Computed values

r2SCAN+U predicts that Ni2InO4 (space group Fd-3m) has an absorptive part of the interband relative permittivity at 0.5 eV of 23, an absorptive part of the interband relative permittivity at 0.75 eV of 8.1, an absorptive part of the interband relative permittivity at 1 eV of 2.8, an absorptive part of the interband relative permittivity at 1.25 eV of 0.72, an absorptive part of the interband relative permittivity at 1.5 eV of 2.6 and an absorptive part of the interband relative permittivity at 2 eV of 0.95. r2SCAN+rVV10 predicts that spinel MgTm2Se4 (temp. 600 K) has a κL of 2.5 W/(m·K), an isotopically pure lattice thermal conductivity of 2.6 W/(m·K), a lattice thermal conductivity at a grain size of 100 nm of 1.6 W/(m·K), a lattice contribution to the thermal diffusivity of 1.7 mm²/s, a constant-volume volumetric heat capacity ρc_v of 1.53 MJ/(m³ K) and a heat-capacity-weighted mean anharmonic linewidth relative to frequency (%) of 3.0. r2SCAN+U+rVV10 and HSE06 predicts that CsFeBr4 (space group Pnma) (remark: has imaginary modes) has an electronic part of the relative permittivity (εel) of 3.16, a refractive index (RI) of 1.78, a Δn of 0.005, a reflectivity below the band gap of 0.078, an electronic part of the polarisability (αel) of 22.0 Å³ per formula unit and a highest polar LO phonon frequency of 318 cm⁻¹. DFT (r2SCAN) gives NiIr4Ga3 (space group I4/mmm) a total DOS at the Fermi energy calculated with SOC of 0.31 per eV per atom. DFT (r2SCAN) predicts that Al3Ba2Ge (space group Pmm2) has a Ba 5p orbital occupancy per atom of 6.0, an EF-referenced center of mass of the occupied Ba 5p partial DOS of -13.76 eV, an Al 3p orbital occupancy per atom of 2.6, an EF-referenced center of mass of the occupied Al 3p partial DOS of -2.05 eV, a Ge 4s orbital occupancy per atom of 1.4 and an EF-referenced center of mass of the occupied Ge 4s partial DOS of -8.67 eV. r2SCAN+D3(BJ) predicts that BiAlO3 (space group C2/m) (+1% biaxial strain parallel to (001)) (remark: doubtful) has a harmonic average of the effective mass of holes over crystal directions of 2.986 m_0. DFT (r2SCAN) predicts that PtPbLi4O6 (space group C2) has a formation energy from the elements of -1.55 eV per atom. r2SCAN+rVV10 gives C10H8ClNO (space group P-1) a Vzz at the O nucleus of 16.7 ×10²¹ V/m², an EFG asymmetry parameter η at the O site of 0.98, an O quadrupolar coupling constant CQ (absolute value) of 10.3 MHz, a highest pure quadrupole resonance frequency of oxygen of 2.74 MHz, a Vzz at the N nucleus of -8.22 ×10²¹ V/m² and an EFG asymmetry parameter η at the N site of 0.02. r2SCAN + spin-orbit coupling gives CuScSe2 (space group P21/c) a spin-orbit splitting energy Δ0 of the valence band of 0.24 eV, a VB spin splitting of 0.00 meV, a valence-band spin-splitting strength αv of 0.00 eV Å, a conduction-band spin splitting Δc of 0.00 meV and a k-linear conduction-band spin-splitting coefficient of 0.00 eV Å. r2SCAN+rVV10 gives PaHBr6 (space group P-1) a DOS effective mass md* of the conduction band of 35 m_0, a CB effective density of states at 300 K of 5.3e+21 cm^-3, an energy distance from the lowest conduction band to the next of 0.12 eV, a hole mass of 3.5 m_0, a density of states effective mass of holes of 7.8 m_0 and a Nv at 300 K of 5.4e+20 cm^-3. r2SCAN+rVV10 gives Rb2KInBr4 (space group P2/m) a splitting of the top two valence bands of 1.48 eV. DFT (r2SCAN) gives GaBNSb (space group P3m1) a V/N of 15.1 Å³/atom.